DFT results

| compound | space group | system | theory | remark | result |
|---|---|---|---|---|---|
| Cu4SiP8 | I41/a | N-for-P substitution, 16f site at (0.09, 0.14, 0.37), most favorable growth conditions for the defect | r²SCAN with HSE06 band edges | - | formation energy for E_F in the middle of the band gap 2.44 eV |
| Cs3Bi2Br9 perovskite | - | Co-for-Bi substitution | r²SCAN+rVV10 with HSE06 band edges | further charges may be stable | (0/-) charge transition level above the VBM 0.73 eV; (0/-) charge transition level below the CBM 2.40 eV |
| Ac3I2O10 | I4/mmm | - | DFT-r2SCAN | - | Ac 6d contribution to N(E_F) in states per eV per Ac atom 0.010; Ac 5f contribution to N(E_F) in states per eV per Ac atom 0.012; I 5p contribution to N(E_F) in states per eV per I atom 0.076; O 2p contribution to N(E_F) in states per eV per O atom 0.12 |
| Fe5RhIr2 | I4/mmm | - | DFT-r2SCAN | - | density of states at the Fermi energy including spin-orbit interaction 0.32 per eV per atom; atomisation energy per atom including spin-orbit effects 5.32 eV per atom |
| Cd2SeTe | P3m1 | - | DFT-PBEsol | - | lowest zone-centre optic mode frequency (negative when imaginary) 23.45 cm^-1 |
| R3m InSe(0001) on F-43m CdS(111)A | - | - | r²SCAN+rVV10 | - | work per unit area to separate the interface into two free surfaces 0.374 J m-2; minimum interfacial distance 3.03 Å; interfacial dipole energy -0.391 eV |
| V2RuB2 | Cmmm | - | DFT-r2SCAN | - | ΔH_f -0.7 eV per atom |
| SrPt2SiAl | I-4m2 | - | DFT-r2SCAN | - | mean density of states in a window of roughly ±0.2 eV centred on E_F 0.439 states/eV per atom; unscreened plasma energy averaged over polarisation directions 5.647 eV; ω_p (basal plane) 6.504 eV; intraband plasma frequency ω_p (E ∥ c) 3.325 eV; ρ × λ (directional average) 11.63 10⁻¹⁶ Ω m²; basal-plane ρλ 8.814 10⁻¹⁶ Ω m² |
| ZnIn2Se4 (100) covered by ZrSe3 (101) | - | - | r²SCAN+rVV10 | - | work per unit area to separate the interface into two free surfaces 0.435 J m-2; minimum interfacial distance 2.69 Å; interfacial dipole energy -0.516 eV |
| rhombohedral Bi2Te3 | - | Bi-on-Te antisite, 6c site (0, 0, 0.21), most favorable growth conditions for this defect | r²SCAN+rVV10 with HSE06 band edges | - | defect formation energy of the 0 charge state for E_F at the valence band edge 0.69 eV; defect formation energy of the -1 charge state for E_F at the valence band edge 0.69 eV |
| LiFeSi2O6 pyroxene | C2/c | - | DFT-HSE06 | not the ground state | min. internuclear distance 1.604 Å |
| Ba2MnZrTe5 | Cmc21 | - | r²SCAN+rVV10 | - | magnitude of m_s(Mn) with SOC 4.23 Bohr magnetons |
| HgW2Se2S2 | P-3m1 | - | DFT-r2SCAN | - | ΔH_f -0.6 eV per atom |
| CaV2O4 | P1 | - | r²SCAN+U | - | electron mass 3° off the [1−10] direction 32 m₀ |
| TlZnCl3 | C2/m | neutral vacant Zn site, pure-element reservoirs, 30-atom supercell | DFT-PBEsol | - | ΔE_f 4.5 eV |
| C3H5BrCuN3S | P21/c | - | r²SCAN+rVV10 | - | pressure derivative of the band gap -22.5 meV/GPa; computed change in band gap per unit volumetric strain 0.35 eV; computed logarithmic volume derivative of the minimum direct bandgap 0.15 eV; bulk modulus 15.5 GPa |
| h-ZrRuP | P-62m | - | DFT-r2SCAN | - | unscreened Drude plasma energy 2.91 eV; lowest bare plasma energy over all polarisations 2.02 eV; lowest plasmon energy 20.88 eV; solar absorptivity of the opaque material 47 %; light transmittance τ_v of a 10 nm layer 18 %; hyperbolic spectral bandwidth Δ(ħω) 0.00 eV |
| Mg2VSbO6 | R3 | at 600 K | DFT-r2SCAN | - | frequency ω at which the normalized cumulative κ_L of 100 nm grains reaches 50% 105 cm^-1; frequency ω at which the normalized cumulative κ_L of 100 nm grains reaches 90% 302 cm^-1 |
| ScV3O9 | C2/c | - | DFT-HSE06 | - | computed minimum vertical gap between the valence and conduction bands 4.15 eV |
| AlN | - | In migration by the interstitial mechanism, wurtzite, charge +3 | RPA+ on r²SCAN's orbitals | r2SCAN's barrier changed by +0.38 eV from the smaller supercell to the larger, so it may not be converged in the cell's size; In r2SCAN a form with the displaced host atom further from the guest, or the host further rearranged, lies up to 0.3 eV below the lowest compact form; this method missed its lab check | migration energy within the (0 0 1) plane 2.01 eV |
| Mg2OSe | Pmmn | Se-on-O antisite, in the growth limit that most favours this defect | r²SCAN with HSE06 band edges | - | defect formation energy of the +1 charge state for E_F at the valence band edge 1.64 eV; defect formation energy of the 0 charge state for E_F at the valence band edge 2.15 eV |
| Nb2VB2 | P4/mbm | - | DFT-r2SCAN | - | Nb 4d orbital occupancy per atom 4.1; occupied Nb 4d band centre relative to E_F -2.65 eV; V 3d orbital occupancy per atom 3.8; occupied V 3d band centre relative to E_F -1.54 eV; B 2p orbital occupancy per atom 2.5; occupied B 2p band centre relative to E_F -3.33 eV |
| hafnon (HfSiO4) | - | complex of H at an interstitial site and a P-for-Si substitution | DFT-HSE06 | - | net spin moment at charge +2 0 Bohr magnetons; net spin moment at charge 0 0 Bohr magnetons; net spin moment at charge -2 0 Bohr magnetons |
| ZnMoO4 | C2/c | - | r²SCAN+rVV10 and r²SCAN | - | electron–LO-phonon coupling constant α_e 4.65; conduction-band polaron binding energy 283 meV; hole Fröhlich coupling constant 3.08; hole polaron stabilization energy 182 meV; m* (hole polaron) 3.3 m₀; mean longitudinal optical phonon energy 57 meV |